Crystal & Symmetry & Method & Remark & Result \\
\hline
SnGe2S3 & P3m1 & PBEsol & - & unit-cell volume (Z = 1) 123.6 Å³ \\
matlockite-type BrFSr & - & PBEsol & - & unit cell volume 127.6 Å³; number of atoms in the cell 6 \\
AsCHf$_2$ & R3m & HSE06 & - & cell volume (hexagonal axes, Z = 3) 190.1 Å³ \\
La2ScTaO7 & Imma & r2SCAN & - & conventional cell volume (Z = 4) 608.1 Å³; volume per atom 13.82 Å³ \\
Mg2Mn3O8 & C2/m & r2SCAN+U & - & cell volume V 263.1 Å³; number of atoms in the cell 26; volume per atom 10.12 Å³ \\
Mn24Fe5 & Fmm2 & r2SCAN & - & unit-cell volume (116 atoms) 1586 Å³ \\
AlGa$_2$In$_2$Sb$_5$ & I$\bar{4}$m2 & PBEsol & doubtful: it relaxed to a cell whose proportions differ from the given one's by over 8% & conventional cell volume 621.0 Å³; number of formula units Z 2 \\
IrMnNiSnV$_4$ & P1 & r2SCAN & - & cell volume V (Z = 10) 1146 Å³ \\
MoNb$_2$Se$_8$W & Pmm2 & GFN1-xTB (tight binding) & - & unit cell volume 222.6 Å³; number of formula units Z 1 \\
CoMg$_3$Mn$_6$O$_{16}$ & P3m1 & PBEsol & not the ground state & volume of the conventional unit cell (26 atoms) 261.3 Å³ \\
niobium monosulfide & Fm$\bar{3}$m & PBEsol & - & conventional cell volume 124.3 Å³; number of formula units Z 4; volume per atom 15.54 Å³ \\
BaTiSe3 & P3m1 & PBEsol & - & unit-cell volume (Z = 1) 130.6 Å³; volume per atom 26.12 Å³ \\
tantalum monocarbide & Cmcm & r2SCAN & - & unit cell volume 98.30 Å³; number of atoms in the cell 8 \\
Mo$_2$NiPt & P2/m & PBE & - & unit-cell volume (Z = 1) 58.08 Å³ \\
F$_6$In$_2$Si & P$\bar{3}$m1 & r2SCAN+rVV10 & - & unit cell volume 133.7 Å³; number of formula units Z 1; volume per atom 14.85 Å³ \\
GeO$_8$SiZr$_2$ & I$\bar{4}$m2 & r2SCAN & - & cell volume 273.4 Å³; number of formula units Z 2; volume per atom 11.39 Å³ \\
AgCaGe & P$\bar{6}$2m & r2SCAN & - & unit-cell volume (9 atoms) 192.9 Å³ \\
O$_6$S$_2$SeYb$_6$ & P$\bar{3}$1m & r2SCAN & - & conventional cell volume 234.1 Å³; number of atoms in the cell 15 \\
Ag$_2$AsF$_5$O & Imm2 & AM05 & - & unit cell volume 321.3 Å³; number of atoms in the cell 18; volume per atom 17.85 Å³ \\
Ta2MnVPt4 & Cmmm & r2SCAN & - & unit cell volume (16 atoms) 243.0 Å³ \\
Br$_6$RbTeTl & F$\bar{4}$3m & r2SCAN+rVV10 & - & unit cell volume (Z = 4) 1195 Å³ \\
Cu$_2$InO$_4$Y & C2/m & PBEsol & - & cell volume (16 atoms) 231.1 Å³ \\
CdClF$_2$In & P4mm & rVV10 & - & unit cell volume 113.4 Å³; number of atoms in the cell 5; volume per atom 22.68 Å³ \\
NASICON-type O$_{12}$P$_3$RbSn$_2$ & - & PBEsol & - & cell volume V (hexagonal axes, 108 atoms) 1459 Å³ \\